DFT results

At the r²SCAN level, tetragonal Sn3Ge [P-4m2, #115] shows an average linear thermal expansion coefficient at 300 K of 6.7 10⁻⁶/K, an average linear CTE (300–1000 K) of 7.1 10⁻⁶/K, a coefficient of thermal expansion at 300 K in the full quasiharmonic approximation of 6.9 10⁻⁶/K, an electronic thermal expansion coefficient αel of 0.1 10⁻⁶/K, a mean Gruneisen coefficient γ(300 K) of 0.76 and a rate of pressure rise with temperature at constant volume at 300 K of 0.94 MPa/K.
At the r²SCAN level, tetragonal CaIr2Sn2 [P4/nmm, #129] (remark: metallic, and in good metals electrons carry most of the heat) shows a K/μ of 4.27, a longitudinal sound velocity vL of 3.94 km/s, a shear sound velocity of 1.67 km/s, a Debye sound velocity vD of 1.88 km/s, a Debye temperature of 202 K and a minimum lattice thermal conductivity κ_min of 0.52 W/(m K).
At the r2SCAN+U level, monoclinic Cr3Rh2O12 [P2_1/c, #14] shows a magnetization M of 0.00 Bohr magnetons per atom.
According to HSE, Si substituting for B in orthorhombic Ra2B5O9I [Pnn2, #34] (on the 4c site with fractional coordinates (0.18, 0.3, 0.5)) (remark: further charges may be stable) has a transition level ε(+/0) measured from the VBM of 4.74 eV, a transition level ε(+/0) measured down from the CBM of 0.61 eV, a transition level ε(0/−) measured from the VBM of 4.90 eV and a transition level ε(0/−) measured down from the CBM of 0.44 eV.
According to r2SCAN+U, tetragonal CaCrO4 [I4_1/amd, #141] has an electronic contribution to the dielectric constant of 3.41, a lowest zone-center optical phonon frequency of 59 cm⁻¹, an ω_max(Γ) with LO–TO splitting of 1025 cm⁻¹, a lowest polar transverse optical phonon frequency ωTO of 181 cm⁻¹ and a birefringence Δn at zero frequency of 0.502.
According to AM05, hexagonal V2InC [P6_3/mmc, #194] has a N(E) within ~0.2 eV of EF of 0.621 states/eV per atom.
At the r²SCAN level, ScAg3Al2 [P63/mmc] shows an incompressibility of 98 GPa.
According to r2SCAN+rVV10, amorphous 57.8HfO2-35.3ZrO2-7Al2O3 (mol%) (remark: a learned potential made the glass) has a vibrational specific heat (harmonic, T = 500 K) of 0.404 J/(g K) and a vibrational specific heat (harmonic, T = 600 K) of 0.418 J/(g K).